Calculated properties

| compound | symmetry | case | theory | remark | result |
|---|---|---|---|---|---|
| Cu₅Pt | C2/m | - | SevenNet-0 (machine-learned potential) | - | lowest optical phonon at the zone centre (negative if imaginary) 80.93 cm⁻¹ |
| Cu₂AgPS₄ | Pmn2₁ | - | r²SCAN | - | lowest optical phonon at the zone centre (negative if imaginary) 38.74 cm⁻¹; mean electronic relative permittivity 7.819; long-wavelength refractive index (mean over directions) 2.796 |
| Re₃Ti₅ | P4/mmm | - | PET-MAD-S 1.6 (machine-learned potential) | - | lowest optical phonon at the zone centre (negative if imaginary) 58.57 cm⁻¹ |
| LiNaSeO₄ | I-4 | - | r²SCAN | - | lowest optical phonon at the zone centre (negative if imaginary) 122.2 cm⁻¹ |
| In4BAs2PSb2 | Cm | -2.4% biaxial strain in the (001) plane | GGA-PBEsol | - | lowest optical phonon at the zone centre (negative if imaginary) 19.84 cm⁻¹ |
| Al₂CaTe₄ | P4/nbm | +0.5% biaxial strain in the (001) plane | r²SCAN | - | lowest optical phonon at the zone centre (negative if imaginary) 41.59 cm⁻¹; mean electronic relative permittivity 6.904; long-wavelength refractive index (mean over directions) 2.627 |
| VTaCu₆S₈ | P-4m2 | - | GGA-PBEsol | - | lowest optical phonon at the zone centre (negative if imaginary) 45.71 cm⁻¹; mean lattice thermal conductivity at 300 K 7.005 W/(m K); lattice thermal conductivity across the c axis at 300 K 6.610 W/(m K); lattice thermal conductivity along the c axis at 300 K 7.795 W/(m K); mean lattice thermal conductivity at 300 K with a single isotope of each element 7.061 W/(m K) |
| TaTlF₆ | Fm-3m | - | GGA-PBEsol | doubtful: two programs disagree under PBEsol | lowest optical phonon at the zone centre (negative if imaginary) -28.48 cm⁻¹ |
| V₂LiNaS₄ | P-3m1 | on the lattice of NaLiTa2S4 | GGA-PBEsol | - | lowest optical phonon at the zone centre (negative if imaginary) 55.78 cm⁻¹ |
| diindium pentatelluride(I) | - | - | r2SCAN+D3(BJ) | - | lowest optical phonon at the zone centre (negative if imaginary) 17.83 cm⁻¹ |
| NiPtCoMn | Pmmm | +1.5% biaxial strain in the (001) plane, other dimensions held | r²SCAN | - | lowest optical phonon at the zone centre (negative if imaginary) 144.8 cm⁻¹ |
| AgLaO₃ | Ama2 | on the lattice of LaCuO3 | r²SCAN | - | lowest optical phonon at the zone centre (negative if imaginary) 104.3 cm⁻¹ |
| orthorhombic-II hafnia | - | - | HISS | - | lowest optical phonon at the zone centre (negative if imaginary) 84.11 cm⁻¹ |
| PbSrNa₂Cl₆ | R3 | +3.38% shear strain between [11-20] and [1-100] | GGA-PBEsol | - | lowest optical phonon at the zone centre (negative if imaginary) 60.33 cm⁻¹; mean electronic relative permittivity 3.063; long-wavelength refractive index (mean over directions) 1.750 |
| B2PSb | R3m | +0.5% uniaxial strain along [0001] | r²SCAN | - | lowest optical phonon at the zone centre (negative if imaginary) 86.40 cm⁻¹; mean lattice thermal conductivity at 300 K 109.0 W/(m K); lattice thermal conductivity across the c axis at 300 K 141.2 W/(m K); mean lattice thermal conductivity at 300 K with a single isotope of each element 129.6 W/(m K) |
| Fe₉Ge | C2/m | at 20 GPa | r²SCAN | - | lowest optical phonon at the zone centre (negative if imaginary) 154.0 cm⁻¹ |